Calculated properties

| Formula | Space group | System | Theory | Result |
|---|---|---|---|---|
| TaWN | P4/nmm | - | PBEsol | lowest Γ-point phonon frequency excluding acoustic modes (imaginary reported as negative) 110.9 cm^-1; 300 K lattice-scattering resistivity in the basal plane 9.003 μΩ·cm; e-ph resistivity at room temperature (I ∥ c) 43.68 μΩ·cm; electron-phonon coupling parameter 0.407; electron mean free path at room temperature 15.96 nm |
| PbSnSe2 | P4/mmm | (001) biaxial strain, ε = +0.8% | r²SCAN | lowest Γ-point phonon frequency excluding acoustic modes (imaginary reported as negative) -74.87 cm^-1 |
| Si2STeSe2 | Cm | - | optPBE-vdW | lowest Γ-point phonon frequency excluding acoustic modes (imaginary reported as negative) 47.94 cm^-1 |
| TlPF6 | R-3m | +1.6% biaxial strain in the (0001) plane, other dimensions held | r²SCAN | lowest Γ-point phonon frequency excluding acoustic modes (imaginary reported as negative) -26.53 cm^-1; average electronic part of the relative permittivity 2.180; directionally averaged long-wavelength refractive index 1.477 |
| Mn2B3 | P63/mmc | - | HISS | lowest Γ-point phonon frequency excluding acoustic modes (imaginary reported as negative) 171.8 cm^-1 |
| HfIrSi | Pnma | - | MACE-MPA-0 (machine-learned potential) | lowest Γ-point phonon frequency excluding acoustic modes (imaginary reported as negative) 83.94 cm^-1 |
| Cd3BeSe4 | R3m | - | PET-OMat-S (machine-learned potential) | lowest Γ-point phonon frequency excluding acoustic modes (imaginary reported as negative) 30.15 cm^-1 |
| Ti3Ag | Pm-3n | (001) biaxial strain, ε = -3% | PBEsol | lowest Γ-point phonon frequency excluding acoustic modes (imaginary reported as negative) 119.3 cm^-1 |